Task: estimate the r²SCAN result for TaMnRh6 (P4/mmm).
Answer: N(EF) with SOC 0.80 per eV per atom and cohesion energy calculated with SO coupling 5.71 eV per atom

Q: What does r²SCAN+rVV10 give for C14H10N2O6V (P-1)?
A: The V local moment is 0.66 μ_B.

Q: What does r²SCAN + spin-orbit coupling give for V2Co2Au (P4/mbm)?
A: The magnetocrystalline anisotropy constant is 1.35 MJ/m³ and the magneto-crystalline anisotropy energy E_MCA is 0.27 meV per magnetic atom.

Task: estimate the r²SCAN result for Sr3V2MoGe3 (Pmma) (remark: the magnetic order is undecided).
Answer: maximum magnetic moment on an individual atom 1.19 μ_B, saturation magnetization 0.03 T, absolute DOS spin polarization at EF 11 % and ferromagnetic stabilization energy relative to the lowest competing magnetic order 2 meV per magnetic atom